{"formula": "tetragonal Lu2ZrSb2", "sg": "P4/nmm", "xc": "GGA-PBEsol", "total spin moment [μB per formula unit]": 0.00}
{"formula": "rhombohedral UHfTa2C4", "sg": "R-3m", "xc": "r2SCAN meta-GGA", "remark": "the magnetic order is undecided", "total spin moment [μB per formula unit]": 0.00}
{"formula": "tetragonal LaFe4C4", "sg": "P42/nmc", "xc": "GGA-PBE", "remark": "another spin order may be lower", "total spin moment [μB per formula unit]": 1.51}
{"formula": "MnBeZn2O4", "sg": "I-42m", "xc": "HSE06 hybrid DFT", "remark": "another spin order may be lower", "total spin moment [μB per formula unit]": 5.00}